Computed values

DFT (r2SCAN) predicts that CuAlF6 [R-3] has a distance to the convex hull of 37 meV/atom, a cohesion energy of 4.32 eV per atom and a ρ of 3.99 g/cm3. r2SCAN+rVV10 gives KPb2Br5 [P21/c] a distance to the convex hull of 0.0 meV/atom, a cohesion energy of 3.13 eV per atom, a ρ of 5.68 g/cm3 and an energy of formation including the spin-orbit interaction of -1.234 eV per atom. Experimentally, it has a density of 5.619 g/cm³ (monoclinic). r2SCAN+rVV10 gives ordered SnSe1.5S0.5 [Pmn2_1] a distance to the convex hull of 6 meV/atom, a cohesion energy of 3.48 eV per atom, a ρ of 5.49 g/cm3 and an energy of formation including the spin-orbit interaction of -0.452 eV per atom. DFT (r2SCAN) gives Sr13Pt2 [P-1] a distance to the convex hull of 2 meV/atom, a cohesion energy of 2.64 eV per atom, a ρ of 3.41 g/cm3 and an energy of formation including the spin-orbit interaction of -0.306 eV per atom. DFT (r2SCAN) predicts that CaCd2P2 [P-3m1] has a distance to the convex hull of 0.0 meV/atom, a cohesion energy of 2.92 eV per atom and a ρ of 4.84 g/cm3. In experiments on CaCd2P2 (P-3m1), the density is 4.87 g/cm³ (CaAl2Si2 type, X-ray density, X-ray diffraction). r2SCAN+rVV10 predicts that RbAuBrCl2 [C2/m] has a distance to the convex hull of 10 meV/atom, a cohesion energy of 2.90 eV per atom, a ρ of 4.82 g/cm3 and an energy of formation including the spin-orbit interaction of -1.148 eV per atom. r2SCAN+rVV10 predicts that RbKSe5 [Cm] has a distance to the convex hull of 5 meV/atom, a cohesion energy of 2.88 eV per atom and a ρ of 4.20 g/cm3. r2SCAN+U predicts that Fe4Ti2O9 [Cc] has a distance to the convex hull of 27 meV/atom and a ρ of 4.92 g/cm3. r2SCAN+rVV10 predicts that RaSrBiI [R3m] has a distance to the convex hull of 27 meV/atom, a cohesion energy of 3.36 eV per atom, a ρ of 5.97 g/cm3 and an energy of formation including the spin-orbit interaction of -1.446 eV per atom. DFT (r2SCAN) gives LuCu2O4 [C2/c] a distance to the convex hull of 0.0 meV/atom, a cohesion energy of 5.24 eV per atom and a ρ of 8.27 g/cm3. r2SCAN+U+rVV10 gives Ni2CoCl6 [C2/m] a distance to the convex hull of 1 meV/atom and a ρ of 3.55 g/cm3. r2SCAN+rVV10 gives I-Cu2WS4 [I-42m] a distance to the convex hull of 39 meV/atom, a cohesion energy of 4.66 eV per atom, a ρ of 4.96 g/cm3 and an energy of formation including the spin-orbit interaction of -0.510 eV per atom.